Simulation summary

SevenNet-0+D3(BJ) (machine-learned potential) predicts that Be2SrNa2F8 in R-3m has a unit cell volume (hexagonal axes) of 452.7 Å³ and a number of formula units Z of 3. r²SCAN gives SnMgBi2O6 in P2_1/c a unit cell volume of 255.4 Å³, a number of atoms in the cell of 20 and a volume per atom of 12.77 Å³. PBE0-1/3 gives NiRb2Br5 in I4mm a unit cell volume (16 atoms) of 567.2 Å³ and a volume per atom of 35.45 Å³. GGA-PBEsol gives cubic Y2O3 in Ia-3 a unit cell volume of 1172 Å³, a number of atoms in the cell of 80 and a volume per atom of 14.65 Å³. DFT-LDA predicts that FeO in Fm-3m has a unit cell volume (Z = 4) of 72.84 Å³ and a volume per atom of 9.105 Å³. HSE12+SOC predicts that MoTa3 in P4/nmm has a unit cell volume (8 atoms) of 138.7 Å³. rSCAN gives Ti2YGe2 in I4/mmm a unit cell volume of 191.5 Å³ and a number of formula units Z of 2. r²SCAN predicts that niobium oxydibromide in C2 has a unit cell volume of 386.2 Å³ and a number of formula units Z of 4.